Simulation summary

crystal; space group; case; experiment; functional; remark; result
tetragonal BaCuTe₂S₄; I4̄2m, #121; -; -; r²SCAN; -; "average net Bader charge per Ba atom 1.51 e; average net Bader charge per Cu atom 0.58 e; average net Bader charge per Te atom 0.61 e; average net Bader charge per S atom -0.83 e"
LaTlI; -; sheet; -; HSE06; -; conduction band minimum below the vacuum level 3.53 eV
orthorhombic Sr₃C; Cmme, #67; P = 2 GPa; -; CHGNet 0.3.0 (machine-learned potential); -; V/N 31.9 Å³/atom
triclinic FeGe(OH)₆; P1, #1; -; -; PBE; in the model cell's axes, which needn't be the real crystal's; "C11 145 GPa; C12 35.9 GPa; C13 37.9 GPa; C33 153 GPa; C44 37.3 GPa; C66 39.6 GPa"
Na3Y3(BO3)4; P63mc; -; -; r²SCAN; -; "ΔE_hull 12 meV/atom; atomization energy per atom 6.38 eV atom⁻¹; density 3.16 g/cm³"
orthorhombic SrSbO₂Cl; Cmcm, #63; -; -; HSE12; -; calculated bandgap energy 4.50 eV
triclinic C₁₂H₂₀Ca₂CuN₆O₂₂; P1̄, #2; -; -; r2SCAN+U+rVV10; -; Ca–O nearest-neighbor distance 2.30 Å
hexagonal K₂RhO₃; P6₃/mcm, #193; -; -; r²SCAN; -; net magnetic moment μ 0.00 μ_B/atom
monoclinic ordered PtS₁.₂₅Te₀.₇₅; Pm, #6; -; -; rev-vdW-DF2; -; V/N 20.6 Å³/atom
tetragonal AgMn₂GeTe₄; I4̄2m, #121; 300 K; -; r2SCAN+rVV10; -; "κ_L along a 1.5 W/m·K; LTC along the b-axis 1.5 W/m·K; κ_lat (c axis) 1.4 W/m·K"
N2TeSe2; C2/m; -; -; r2SCAN+rVV10 and r2SCAN; -; "centre of the most intense infrared absorption band 77 cm^-1; intensity of the strongest IR band 1024 km/mol; total infrared intensity 2293 km/mol; highest infrared-active longitudinal optical mode frequency 229 cm^-1"
tetragonal LaRh₂GaSb; P4/nmm, #129; -; -; r²SCAN; -; "imaginary part of the interband dielectric function at 3 eV 9.9; imaginary part of the interband dielectric function at 5 eV 7.1"
triclinic TlCu₂RuCl₈; P1̄, #2; -; -; r2SCAN+U+rVV10; -; "calculated minimum vertical gap between the valence and conduction bands 0.14 eV; calculated E_g (with SOC) 0.14 eV"
K2TiCdSi2; P-4m2; (001) surface; -; r²SCAN; -; valence band maximum below the vacuum level 1.69 eV
hexagonal tungsten(VI) oxide; P6₃cm, #185; -; -; r²SCAN; signs depend on the cell's orientation; "second-harmonic generation coefficient d33 -28.0 pm/V; second-harmonic generation coefficient d31 -1.96 pm/V"
trigonal Cs₃Cd₂MnBr₉; P3̄m1, #164; -; -; r2SCAN+U+rVV10 shifted to the HSE06 gap; -; "zero-frequency electronic refractive index 1.92; optical permittivity ε_opt 3.70; 589 nm refractive index 1.99; Δn (long-wavelength limit) 0.001; optical birefringence at 589 nm 0.002; E_onset (direct absorption, α = 1/μm) 2.91 eV"
AlTiMo3N6; P6322; -; -; PBEsol; -; incompressibility 286 GPa
tetragonal LaCoZn₂Ga; P4/mmm, #123; -; -; r2SCAN + SOC; -; "orbital contribution to the Co magnetic moment with spins oriented along the c axis 0.043 μB; local orbital moment on La for spin quantisation along the a axis -0.004 μB; local orbital moment on Co for spin quantisation along the a axis 0.046 μB"
hexagonal BaCdOTe; P6₃mc, #186; -; -; r²SCAN; -; "shear modulus of elasticity 19 GPa; modulus of elasticity 51 GPa"
hexagonal CaLa₁₁; P6/mmm, #191; -; -; r²SCAN; -; "electric field gradient V_zz at Ca 0.24 ×10²¹ V/m²; calcium electric field gradient (EFG) asymmetry parameter 0.00; Ca NQCC (absolute value) 0.235 MHz; highest-frequency Ca NQR line 0.050 MHz"
titanite-type CaGe₂O₅; C2/c, #15; hole carriers; -; HSE06 + SOC; -; "thermoelectric power at 600 K and a carrier density of 1e+18 cm⁻³ 783 uV/K; thermoelectric power at 600 K and a carrier density of 1e+19 cm⁻³ 585 uV/K; thermoelectric power at 600 K and a carrier density of 1e+20 cm⁻³ 387 uV/K; thermoelectric power at 600 K and a carrier density of 1e+21 cm⁻³ 190 uV/K"
BaUTe4; C2/m; at 600 K; -; r2SCAN+rVV10; "metallic, and in good metals electrons carry most of the heat; the lattice part leaves out scattering by electrons, so may be too high"; "lattice contribution to the thermal conductivity 0.66 W/m·K; κ_L (isotopically pure) 0.66 W/m·K; κ_L at 100 nm grain size 0.58 W/m·K; lattice contribution to the thermal diffusivity 0.55 mm²/s; C_V per unit volume 1.19 MJ/(m³ K); heat-capacity-weighted relative anharmonic linewidth (% of phonon frequency) 4.5"
RbBeBr3; C2/m; -; -; r2SCAN+rVV10; -; "ΔE_hull 0.0 meV/atom; atomization energy per atom 3.37 eV atom⁻¹; density 3.77 g/cm³"
TiNb2Zn6; P6/mmm; -; -; r²SCAN; -; "⟨V_Bader⟩(Ti) 12.0 Å³; ⟨V_Bader⟩(Nb) 15.9 Å³; ⟨V_Bader⟩(Zn) 15.4 Å³"
orthorhombic germanium difluoride; P2₁2₁2₁, #19; -; formation enthalpy = -157.35 kcal/mol (298 K); r2SCAN+rVV10; -; formation energy from the elements -2.20 eV atom⁻¹
MgAu7Ga2Bi2; C2/m; -; -; r²SCAN; -; "Au 5d electron count per atom (filled states) 9.7; Au 5d-band center vs. E_F (occupied states) -4.83 eV; Ga 4s electron count per atom (filled states) 1.5; Ga 4s-band center vs. E_F (occupied states) -6.32 eV; Ga 4p electron count per atom (filled states) 2.2; Ga 4p-band center vs. E_F (occupied states) -3.49 eV"
monoclinic BeMn₄Se₂Te₃; Cm, #8; -; -; HSE06; not the ground state; calculated bandgap energy 1.52 eV
cubic Cr₃Pt; Pm3̄n, #223; -; -; r²SCAN; -; maximum sphere-projected spin moment 2.64 μB
tetragonal Pu₂N₂Te; I4/mmm, #139; -; -; r²SCAN; -; "Pu 6d electron count per atom (filled states) 1.8; Pu 6d-band center vs. E_F (occupied states) -3.69 eV; Pu 5f electron count per atom (filled states) 5.0; Pu 5f-band center vs. E_F (occupied states) -1.65 eV; N 2p electron count per atom (filled states) 3.6; N 2p-band center vs. E_F (occupied states) -3.49 eV"
tetragonal LaAlN₂; P4/nmm, #129; -; -; HSE06; -; calculated bandgap energy 0.85 eV
orthorhombic silver(III) oxide; Fdd2, #43; -; -; r²SCAN; -; "Ag a-axis RMS displacement at 298 K 0.068 Å; Ag rms displacement from equilibrium along b, ⟨u_b²⟩^(1/2), at 298 K 0.066 Å; rms displacement of Ag along c at 298 K 0.084 Å; O a-axis RMS displacement at 298 K 0.084 Å; O rms displacement from equilibrium along b, ⟨u_b²⟩^(1/2), at 298 K 0.087 Å; rms displacement of O along c at 298 K 0.094 Å"
amorphous 78.9TiO₂–15.8SiO₂–5.3Al₂O₃ (mol%); -; -; -; r²SCAN; a learned potential made the glass; static dielectric constant ε_0 20.5